Computed values

| compound | symmetry | system | functional | isomer shift against CaSnO3 or SnO2 (Sn) [mm/s] | quadrupole splitting (Sn) [mm/s] | field gradient Vzz (Sn) [×10²¹ V/m²] | field gradient's asymmetry (Sn) |
|---|---|---|---|---|---|---|---|
| BaSn | Cmcm | 119Sn Mössbauer spectrum | r²SCAN | 2.02 | 1.75 | -19.7 | 0.66 |
| MgCoSn | P4/nmm, no. 129 | 119Sn Mössbauer parameters | r²SCAN | 1.76 | -0.07 | 0.83 | 0.18 |
| HfCoSn | P-62m, no. 189 | 119Sn Mössbauer parameters | r²SCAN | 1.47 | 0.38 | -4.36 | 0.50 |
| Hf2NbSn | P4/mmm, no. 123 | 119Sn Mössbauer parameters | r²SCAN | 1.45 | -0.01 | 0.136 | 0.00 |